| formula | symmetry | case | method | remark | result |
|---|---|---|---|---|---|
| NbZr3Sb2As2 | P-6m2, no. 187 | - | PBEsol | - | volume 21.1 Å³ per atom |
| TiZrHfTeSe5 | Cm, no. 8 | - | rev-vdW-DF2 | - | volume 24.9 Å³ per atom |
| C18H16BrS8 | P-1, no. 2 | - | r²SCAN+rVV10 | - | states at the Fermi level 0.11 per eV per atom |
| Be3CdS3Se | Pmm2, no. 25 | +3% [100] uniaxial strain | TM | - | calculated smallest direct gap 2.591 eV |
| NiP4O12 | C2/c, no. 15 | - | r²SCAN+U shifted to the HSE06 gap | - | calculated onset above band gap 0.08 eV; onset of direct absorption at 10 per μm 2.46 eV; direct absorption at 589 nm 0.00 per μm; efficiency of an ideal solar cell 0.5 μm thick by direct absorption 13.3 % |
| Cr2PtO8 | C2/m, no. 12 | - | r²SCAN+rVV10 | - | formation energy -1.39 eV per atom |
| a-Al–La–O (26.4 at.% Al, 13.6 at.% La and 60 at.% O) | - | - | r²SCAN+rVV10 | a learned potential made the glass | density 4.56 g/cm³ |
| orthorhombic Cu3AsS4 | - | substitutional manganese impurity at the copper site, Wyckoff site 4b, x = 0.25, y = 0.33, z = 0.5, growth conditions minimizing the defect formation energy | r²SCAN with HSE06 band edges | further charges may be stable | formation energy with Fermi level in mid gap 2.80 eV |
| Ba3GeO5 | I4/mcm, no. 140 | - | r2SCAN | has imaginary modes; without LO-TO splitting | highest zone-center phonon 754 cm⁻¹ |
| Al3Mn2Th (20-21) | P6/mmm, no. 191 | - | r2SCAN | - | work function 3.79 eV |
| KSrBe2B2O6F | P63/m, no. 176 | - | r2SCAN | - | energy above hull 4 meV/atom; cohesive energy 6.07 eV/atom; density 3.14 g/cm³ |
| ErNiB4 | Pbam | - | r2SCAN | - | resistivity times mean free path along worst axis 34.9 ×10⁻¹⁶ Ω m² |
| Sc6PdS4 | Cmcm, no. 63 | - | r2SCAN | - | mean Bader basin volume (Pd) 35.3 Å³; mean Bader basin volume (Sc) 12.2 Å³; mean Bader basin volume (S) 24.4 Å³ |
| Ag6SrBa2 | P6/mmm, no. 191 | - | r2SCAN | - | interband ε2 (3 eV) 5.0; interband ε2 (5 eV) 3.4 |
| Ta2HfC | Cmmm, no. 65 | +1% [100] uniaxial strain | SG4 | - | density of states within about 0.2 eV of the Fermi level 0.489 states/eV per atom; mean Fermi velocity 4.239 10⁵ m/s; energy relative to the unstrained cell 1.569 meV/atom; uniaxial stress, positive in tension 3.209 GPa |
| tetragonal barium molybdate(VI) | - | - | optB86b-vdW | - | elastic constant C33 86.0 GPa; elastic constant C44 28.7 GPa; elastic constant C66 34.9 GPa |